Simulation summary

With PET-OMat-S (machine-learned potential), we obtain for B1 SrTe a unit-cell volume (8 atoms) of 304.3 Å³ and a volume per atom of 38.04 Å³.

Calculations on Rb₂La₂SSe₃ [P3m1, no. 156] with SevenNet-0+D3(BJ) (machine-learned potential) yield a unit-cell volume of 259.3 Å³ and a number of formula units Z of 1.

With PBEsol, we obtain for yavapaiite-type BaGeP₂O₈ a unit-cell volume (24 atoms) of 311.7 Å³.

Calculations on Sr₂ZrSnO₆ [Amm2, no. 38] with r2SCAN (remark: doubtful) yield a unit-cell volume of 276.7 Å³ and a number of atoms in the cell of 20.

With r2SCAN, we obtain for Co₈Te [I4/mmm, no. 139] a unit-cell volume (Z = 2) of 213.5 Å³.

With MACE-MPA-0 (machine-learned potential), we obtain for Ba₂TaHfO₆ [P4/mmm, no. 123] a unit-cell volume (10 atoms) of 145.4 Å³ and a volume per atom of 14.54 Å³.

Calculations on ordered ThSi₀.₅Ge₀.₅Se [Immm, no. 71] with HSE06 yield a unit-cell volume of 283.5 Å³ and a number of atoms in the cell of 12.

Calculations on Ru3PtNi2 [Cmmm] with PBEsol yield a unit-cell volume (12 atoms) of 152.8 Å³ and a volume per atom of 12.74 Å³.

Calculations on Rb₄La₄Ta₆ReSbO₂₈ [P1, no. 1] with r2SCANh yield a unit-cell volume of 669.2 Å³ and a number of atoms in the cell of 44.

With vdW-DF2, we obtain for GaIn₄As₃Bi₂ [R3m, no. 160] a unit-cell volume (hexagonal axes, 30 atoms) of 1070 Å³.

With PBEsol, we obtain for Ga₂NP [Pmn2₁, no. 31] a unit-cell volume of 122.2 Å³ and a number of atoms in the cell of 8.

With r2SCAN, we obtain for NaNbWO₆ [R3, no. 146] a unit-cell volume (hexagonal axes) of 344.2 Å³ and a number of formula units Z of 3.

Calculations on TiPd₃Si₈ [Pm3̄m, no. 221] with PBEsol yield a unit-cell volume (Z = 1) of 194.9 Å³.

With HSE06, we obtain for Tl₂HfO₂F₂ [P3̄m1, no. 164] a unit-cell volume (Z = 1) of 124.4 Å³.

With r2SCAN, we obtain for BaMg₂O₃ [Immm, no. 71] a unit-cell volume (12 atoms) of 158.2 Å³.

With r2SCAN, we obtain for bct Sn [I4/mmm] a unit-cell volume of 54.48 Å³ and a number of atoms in the cell of 2.

Calculations on YbBr3 [R-3] with r2SCAN+rVV10 yield a unit-cell volume (hexagonal axes) of 783.1 Å³ and a number of atoms in the cell of 24.

With PBE, we obtain for PbSnSb2 [P-6m2] a unit-cell volume of 153.3 Å³ and a number of formula units Z of 1.

With HSE06, we obtain for SnGe₇C₂ [I4̄m2, no. 119] a unit-cell volume of 381.2 Å³, a number of formula units Z of 2 and a volume per atom of 19.06 Å³.

With PBEsol, we obtain for Ca₄Mg₃Cd [Im3̄m, no. 229] a unit-cell volume of 467.5 Å³ and a number of formula units Z of 2.

Calculations on α-RuP4 [P21/c] with r2SCAN yield a unit-cell volume of 163.7 Å³ and a number of atoms in the cell of 10.

With PET-MAD-S 1.6 (machine-learned potential), we obtain for B1 RbCl a unit-cell volume (Z = 4) of 289.2 Å³.

With rev-vdW-DF2, we obtain for TaMo₃Te₈ [P6̄m2, no. 187] a unit-cell volume (Z = 1) of 308.8 Å³.

With PBE, we obtain for Cs2Ag2I3Cl3 [Fmm2] a unit-cell volume of 1506 Å³ and a number of formula units Z of 4.